- MgH4O2I2 (space group C2/m): DFT (r2SCAN) unit cell volume 351.1 Å³, number of atoms in the cell 18, volume per atom 19.51 Å³
- AgZn2Ga4 (space group P1): DFT (r2SCAN) volume of the unit cell (Z = 2) 245.1 Å³
- kyawthuite (BiSbO4) (space group C2/c): DFT (PBE) unit cell volume 332.6 Å³, number of atoms in the cell 24
- AgCo5O8 (space group I-4m2): r2SCAN+U unit-cell volume 275.0 Å³, number of atoms in the cell 28
- Co2TaTe3 (space group P21/m): r2SCAN+rVV10 conventional cell volume 274.7 Å³, number of formula units Z 2
- ScAlN2 (space group P3m1): DFT (LDA) unit cell volume 47.95 Å³, number of formula units Z 1, volume per atom 11.99 Å³
- PbAc2CoO6 (space group P2_1/c): r2SCAN+U conventional cell volume 288.8 Å³, number of formula units Z 2, volume per atom 14.44 Å³
- HgMg3Te2Se2 (space group Cmm2): LAK volume of the unit cell 502.7 Å³, number of formula units Z 2
- MgBi2 (space group Cmcm): DFT (PBE) volume of the unit cell (Z = 4) 346.3 Å³
- RbICl2 (space group R-3m): DFT (r2SCAN) cell volume V (hexagonal axes) 405.2 Å³, number of formula units Z 3
- GaAl2NP2 (space group P3m1): DFT (PBEsol) volume of the unit cell (6 atoms) 101.2 Å³
- GeZr2O6 (space group C222): rigid-ion Morse (force field) cell volume V 428.4 Å³, number of atoms in the cell 18